DFT results

At the r²SCAN+rVV10 level, Rb₃K₂AuBi₂ (space group R-3m, rhombohedral) shows an E_f of -0.53 eV/atom.

According to r²SCAN+rVV10, samarium aluminate (space group Pnma, orthorhombic) has an E_f of -3.69 eV/atom. Experiment gives it a formation enthalpy of -3.7104 eV/atom (perovskite, 298 K).

At the DFT (r2SCAN) level, Sr₂Mg₂HfScPt₄ (space group C222, orthorhombic) shows an E_f of -0.94 eV/atom.

At the r²SCAN0 level, GaSnTaO₆ (space group P4₂nm, tetragonal) shows an E_f of -2.42 eV/atom.

According to DFT (r2SCAN), ZrCo₄In (space group F-43m, cubic) has an E_f of -0.17 eV/atom.

According to DFT (r2SCAN), Sc2InN3 (space group I4/mmm) has an E_f of -1.42 eV/atom.

According to DFT (r2SCAN), TaAuZn₂ (space group P4mm, tetragonal) has an E_f of -0.10 eV/atom.

At the DFT (r2SCAN) level, ScRhNi₂ (space group P4/mmm, tetragonal) shows an E_f of -0.49 eV/atom.

At the DFT (r2SCAN) level, GdAgS₂ (space group I4₁md, tetragonal) shows an E_f of -1.53 eV/atom.

According to r²SCAN+rVV10, Sc₃Se₃S (space group I4₁32, cubic) has an E_f of -2.02 eV/atom.

At the DFT (r2SCAN) level, TaAlGe (space group F222) shows an E_f of -0.26 eV/atom.

According to PET-OMat-S (machine-learned potential), InAlTe₂ (space group Cm, monoclinic) has an E_f of -0.38 eV/atom.